Simulation summary

Crystal & Symmetry & Theory & Remark & Total spin moment [μB/formula unit] \\
\hline
ScOs$_2$ & P6$_3$/mmc, no. 194 & r²SCAN & - & 0.00 \\
Bi$_2$RuO$_7$ & P1, no. 1 & r²SCAN+rVV10 & - & 0.00 \\
SnS2 & Ibam & HSE06+D3 & - & 0.00 \\
K$_3$ReO$_2$(CN)$_4$ & P$\bar{1}$, no. 2 & r²SCAN & - & 0.00 \\
Na4Li2Te5 & Imm2 & r²SCAN & - & 0.00 \\
LaFe2P2 & I4/mmm & r²SCAN+rVV10 & - & 0.00 \\
Fe$_4$Ta$_2$O$_9$ & P1, no. 1 & r²SCAN & - & 0.00 \\
Re$_4$Fe$_2$PtPd$_3$ & P4mm, no. 99 & r²SCAN-L & another spin order may be lower & 3.85 \\
Li$_3$W$_2$N$_4$ & R$\bar{3}$m, no. 166 & r²SCAN & - & 0.00 \\
RbRuOF$_4$ & C2/m, no. 12 & r²SCAN+rVV10 & - & 0.00 \\
KOs$_2$P$_2$ & I4/mmm, no. 139 & r²SCAN+rVV10 & - & 0.00 \\
hibonite (CaAl$_{12}$O$_{19}$) & - & r²SCAN & - & 0.00 \\
NaCu3Ru4O12 & Im-3 & r²SCAN & - & 6.0 \\
Pa$_2$ZrSe$_6$ & C2/m, no. 12 & r²SCAN+rVV10 & - & 0.00 \\
Rb$_4$Cr$_3$O$_{11}$ & Cm, no. 8 & r²SCAN & - & 0.00 \\
Ca$_4$Zr$_3$TiO$_{12}$ & P$\bar{1}$, no. 2 & HSE & - & 0.00 \\